Crystal & Symmetry & Theory & Result & lab value \\
\hline
SiTe$_2$ & No. 122 & r²SCAN+rVV10 & density 4.73 g/cm³; cohesive energy 3.35 eV/atom & SiTe2 (phase not stated): density 4.39 g/cm³ \\
Li9Al3B16 & R-3m & DFT-r2SCAN & density 1.81 g/cm³; cohesive energy 4.60 eV/atom; states at Fermi level 0.197 per eV per atom & - \\
SbNH$_3$Cl$_5$ & No. 1 & r²SCAN+D4 & density 2.41 g/cm³; energy above competing phases 182 meV/atom & - \\
tantalum carbide (Ta$_3$C$_2$) & No. 12 & DFT-PBE & density 14.56 g/cm³; energy above competing phases -13 meV/atom; cohesive energy 8.67 eV/atom; states at Fermi level 0.30 per eV per atom & - \\